Task: estimate the r2SCAN result for LuTaO4 in Imm2.
Answer: unit cell volume 621.3 Å³ and number of atoms in the cell 48

Task: estimate the r2SCAN result for Mg2PtRhCu4 in I4/mmm.
Answer: unit cell volume 214.2 Å³ and number of formula units Z 2